Calculated properties

We ran r2SCAN+rVV10 on the 193Ir Mössbauer spectrum of Sr2MgIr (R3m) and found that its isomer shift against Ir metal (Ir) is 1.70 mm/s.
We ran r2SCAN meta-GGA on the 193Ir Mössbauer spectrum of monoclinic Cu₂InIrO₆ (C2/c, No. 15) and found that its isomer shift against Ir metal (Ir) is 0.04 mm/s.
We ran r2SCAN meta-GGA on the 193Ir Mössbauer spectrum of ScIrGa4Al (P4/mmm) and found that its isomer shift against Ir metal (Ir) is -0.10 mm/s.
We ran r2SCAN meta-GGA on the 193Ir Mössbauer spectrum of tetragonal IrNb₂Si₂ (P4/mbm, No. 127) and found that its isomer shift against Ir metal (Ir) is 0.06 mm/s.